PbMo$_3$O$_{14}$P$_2$ [P2$_1$/m] / r2SCAN+U / EFG V$_{zz}$ (Pb): -5.44 ×10²¹ V/m² / EFG asymmetry (Pb): 0.39
KCdCrBr6 [P312], +0.5% biaxial strain in the (0001) plane / DFT (r2SCAN) / largest local spin magnetic moment μ$_{spin}$: 3.038 μB / strain energy: 0.200 meV per atom / direction-averaged in-plane stress σ$_{ip}$ (positive for tension): 0.207 GPa
BeCdSe$_2$ [Pna2$_1$] / a photodiode's simulation (drift-diffusion, with HSE06's gap and AMSET on r2SCAN's bands) (remark: for evenly absorbed light, since the calculation absorbs none) / PD bandwidth: 18.65 GHz / J$_{sat}$: 4619.5 A/cm²
Cu$_6$AgGe [P-6m2] / DFT (r2SCAN) / crystallographic density D$_x$: 9.232 g/cc / average nearest-neighbour interatomic distance: 2.570 Å / unit-cell parameter a: 5.229 Å / c-axis lattice parameter: 4.268 Å / average of the 12 shortest interatomic distances from the Ag site: 2.629 Å
InAl3Sb4 [P3m1], (10-10) surface / r2SCAN+rVV10 / γ$_{surf}$: 0.60 J/m2
ZnCo$_3$La$_6$ [P2$_1$/m] / DFT (r2SCAN) / Co–Co nearest-neighbor distance: 2.23 Å / NN La–Co separation: 2.48 Å / NN Co–Zn separation: 2.86 Å
(20-1) Ba$_3$Bi$_2$P$_4$O$_{16}$ surface [C2/c], BiO termination above 3 O, from the bulk band edges / DFT (r2SCAN) / CBM depth below vacuum: 2.21 eV
C$_{10}$H$_8$Cl$_3$NOS [P-1] / r2SCAN+rVV10 / EFG V$_{zz}$ (O): -14.6 ×10²¹ V/m² / EFG asymmetry (O): 0.20 / magnitude of C$_Q$(O): 9.05 MHz / highest ν$_{NQR}$(O): 2.70 MHz / EFG V$_{zz}$ (N): -9.31 ×10²¹ V/m² / EFG asymmetry (N): 0.17
AuAsOS [P2$_1$], Se replacing As, 2a site (0.45, 0.39, 0.7), most favorable growth conditions for the defect / r2SCAN with HSE06 band edges / energy of defect formation with the Fermi level at the gap centre: 1.54 eV
Y3Ag3SnS8 [R-3m] / r2SCAN shifted to the HSE06 gap / refractive index extrapolated to infinite wavelength: 2.53 / ε$_∞$: 6.40 / refractive index at a wavelength of 589 nm: 2.71 / birefringence Δn at long wavelengths: 0.091 / birefringence at 589 nm: 0.120 / direct absorption edge (α = 1 μm⁻¹): 1.85 eV
(0001) 2H-tungsten(IV) selenide surface [P6$_3$/mmc] / r2SCAN+rVV10 / surface ionization potential: 5.22 eV; vs observed: surface ionisation energy 5.3 eV ((0001) face, photoemission)
MgBaS$_2$ [Cmcm] / r2SCAN+rVV10 / EFG V$_{zz}$ (Ba): 4.05 ×10²¹ V/m² / EFG asymmetry (Ba): 0.40 / magnitude of C$_Q$(Ba): 23.1 MHz / highest ν$_{NQR}$(Ba): 11.9 MHz / EFG V$_{zz}$ (Mg): 0.71 ×10²¹ V/m² / EFG asymmetry (Mg): 0.43
Sb$_2$TeSe$_2$ [R-3m] / r2SCAN+rVV10 / electron affinity (EA) of a single layer: 4.58 eV / monolayer thickness between outermost atomic centers: 7.15 Å / lattice strain on going from bulk to free-standing monolayer: -0.5 % / repeat distance per layer in the bulk: 9.86 Å / shortest interatomic distance between layers: 3.63 Å
Ga$_2$Pd$_8$As [C2/m] / DFT (r2SCAN) / bulk modulus B: 155 GPa
LiCsS [R-3m] / DFT-PBEsol / volume: 30.3 Å³/atom
PtMo$_{12}$Si$_3$ [Pmmm] / DFT (r2SCAN) / plasma frequency: 3.77 eV / √⟨v_F²⟩: 4.30 ×10⁵ m/s / electrical resistivity times electron MFP: 15.8 ×10⁻¹⁶ Ω m² / plasma frequency along the direction where it is lowest: 2.87 eV / largest intraband plasma frequency: 4.33 eV / ρ × λ (best axis): 12.3 ×10⁻¹⁶ Ω m²
Pd4Ag3Au2 [C2/m] / DFT (r2SCAN) / Pd 4d partial density of states at the Fermi level per eV per Pd atom: 0.39 / Ag 4d partial density of states at the Fermi level per eV per Ag atom: 0.054 / Au 5d partial density of states at the Fermi level per eV per Au atom: 0.084
PbSrBaO$_4$ [Cmcm] / DFT (r2SCAN) / average QTAIM atomic volume of Ba: 24.2 Å3 / average QTAIM atomic volume of Sr: 18.6 Å3 / average QTAIM atomic volume of Pb: 12.8 Å3 / average QTAIM atomic volume of O: 15.8 Å3
Co$_2$Ag$_3$Br$_8$ [C2/m] / hybrid DFT (HSE06) / calculated single-spin-channel band gap: 3.02 eV
GaRu$_5$V$_4$ [P4/mmm] / DFT (r2SCAN) (remark: metallic, and in good metals electrons carry most of the heat) / Pugh's ratio B/G: 2.33 / speed of longitudinal sound waves: 6.40 km s⁻¹ / transverse sound velocity: 3.34 km s⁻¹ / v$_m$: 3.74 km s⁻¹ / Debye temperature (Θ$_D$): 469 K / minimum phonon thermal conductivity: 1.3 W/m-K
Cs2SBr4 [I4/mmm] / r2SCAN+rVV10 / E$_{form}$: -1.14 eV per atom
cooperite (platinous sulfide), (110)-plane biaxial strain: -1.6% / optB86b-vdW / strain energy: 4.048 meV per atom / direction-averaged in-plane stress σ$_{ip}$ (positive for tension): -2.137 GPa
Lu5GeS5 [C2/m] / DFT (r2SCAN) / net spin moment: 0.00 μ_B/atom
ErSeI [Pmmn] / hybrid DFT (HSE06) (remark: 4f levels left out) / calculated energy gap: 2.99 eV
safflorite (cobalt diarsenide) [Pnnm], n-type carriers / HSE06 + spin-orbit coupling / thermopower at 600 K for a doping level of 1e+18 cm⁻³: -3 uV/K / thermopower at 600 K for a doping level of 1e+19 cm⁻³: -3 uV/K / thermopower at 600 K for a doping level of 1e+20 cm⁻³: -3 uV/K / thermopower at 600 K for a doping level of 1e+21 cm⁻³: -5 uV/K
SnZrMg$_2$O$_6$ [R3] / hybrid DFT (HSE06) / calculated widest band gap in the vicinity of the Fermi level: 5.807 eV / calculated E$_{LUMO}$ − E$_{HOMO}$: 5.807 eV
V$_2$Nb$_3$B$_6$ [Cmmm] / DFT (r2SCAN) / plasma frequency: 4.51 eV / √⟨v_F²⟩: 5.02 ×10⁵ m/s / electrical resistivity times electron MFP: 12.7 ×10⁻¹⁶ Ω m² / plasma frequency along the direction where it is lowest: 4.11 eV / largest intraband plasma frequency: 4.82 eV / ρ × λ (best axis): 11.6 ×10⁻¹⁶ Ω m²
Mn$_5$TaSc$_2$B$_2$ [P4/mbm] / DFT (r2SCAN) / NN Mn–B separation: 2.17 Å / NN Ta–Mn separation: 2.65 Å / NN Sc–B separation: 2.68 Å
rock salt magnesium monoxide, -0.8% [110] uniaxial strain / GW (G0W0 from r2SCAN) / calculated E$_g$ (direct): 7.786 eV; vs observed: unstrained MgO (rocksalt, Fm-3m): band gap 7.5 eV (approximate value)
F_i at the In$_{0.5}$Al$_{0.5}$P/In$_{0.5}$Ga$_{0.5}$P(001) heterointerface, 0.78×10¹⁴ atoms/cm² / DFT (r2SCAN) / bulk-to-interface segregation energy ΔE$_{seg}$ (In$_{0.5}$Ga$_{0.5}$P bulk reference): -0.58 eV / bulk-to-interface segregation energy ΔE$_{seg}$ (In$_{0.5}$Al$_{0.5}$P bulk reference): -0.06 eV
Ta4Al5 [I4/mmm] / DFT (r2SCAN) / bulk modulus B: 159 GPa
a-Ti–Zr–Ta–Al–O (11.8 at.% Ti, 8.8 at.% Zr, 7.9 at.% Ta, 4.3 at.% Al and 67.3 at.% O) / r2SCAN with HSE06's shift (remark: a learned potential made the glass) / calculated Tauc gap: 4.302 eV / refractive index (633 nm): 2.178